Calculated properties

DFT-r2SCAN run on In4GaSb2As3 [Cm] finished: cell volume V = 596.7 Å³, number of formula units Z = 2, volume per atom = 29.83 Å³
DFT-r2SCAN run on La5NiSnAs [Fmmm] finished: cell volume V (64 atoms) = 1916 Å³